Computed values

Compound, Space group, Case, Functional, Remark, Result
SrCaRh3Mg, #160, -, DFT-r2SCAN, -, highest zone-centre vibration of the computed cell 317.4 cm⁻¹; energy of mixing from Ca2Rh3Mg and Sr2Rh3Mg in the R-3m structure 9.000 meV/atom
TaAs, #109, hole-type charge carriers, HSE06 with spin–orbit coupling, -, Seebeck coefficient at 900 K (doping 1e+18 per cm³) -21 μV/K; Seebeck coefficient at 900 K (doping 1e+19 per cm³) -18 μV/K; Seebeck coefficient at 900 K (doping 1e+20 per cm³) 10 μV/K; Seebeck coefficient at 900 K (doping 1e+21 per cm³) 61 μV/K
NaPaNpSe4, Imma, -, r2SCAN+rVV10, -, nearest neighbours (Na–Se) 2.83 Å; nearest neighbours (Pa–Se) 2.85 Å; nearest neighbours (Np–Se) 2.93 Å
Pb3Mg3(TeO6)(PO4)2, #150, -, DFT-r2SCAN, -, bulk over shear modulus 2.79; longitudinal sound speed 4.46 km/s; transverse sound speed 2.20 km/s; mean sound speed 2.46 km/s; Debye temperature 305 K; minimum lattice thermal conductivity 0.85 W/(m K)
Ca5Sb2Te2, R-3m, -, DFT-HSE06, -, calculated least direct gap 2.52 eV; calculated band gap with spin-orbit coupling 1.77 eV; density 3.82 g/cm³; energy above competing phases 75 meV/atom
C2H4Sb4, #9, 1.5 GPa, DFT (LDA), -, volume 15.9 Å³ per atom
Ge2PtS6, #12, -, rev-vdW-DF2, doubtful: it includes the strain energy of another functional's geometry, formation energy -0.44 eV per atom
TiNb2Ru3, #164, "(11-20) surface, t_film = 8.8 Å", DFT-r2SCAN, -, work function 4.47 eV
tantalum barium silicon oxide glass (Ta0.59Ba0.23Si0.18O2.065), -, -, r2SCAN+rVV10, a learned potential made the glass, density 6.387 g/cm³; Young's modulus 75.676 GPa; mean coordination of the cations 5.921; mean bond length 2.204 Å; formation energy -3.139 eV/atom
C8H10CuN6S2, #2, -, r2SCAN+rVV10, -, nearest neighbours (N–H) 1.01 Å; nearest neighbours (C–H) 1.08 Å; nearest neighbours (C–N) 1.17 Å; nearest neighbours (N–N) 1.37 Å; nearest neighbours (C–S) 1.61 Å; nearest neighbours (Cu–N) 1.93 Å
CaLuCuSe3, Cmcm, -, r2SCAN with spin–orbit coupling, -, valence split off energy 0.21 eV; valence spin splitting 0.00 meV; valence spin splitting coefficient α 0.00 eV Å; conduction spin splitting 0.00 meV; conduction spin splitting coefficient α 0.00 eV Å
Ti3Sn, #63, "(001) surface, top layer Ti3Sn, then Ti3Sn", DFT-r2SCAN, -, outer atoms move out from slab middle (Sn) 0.23 Å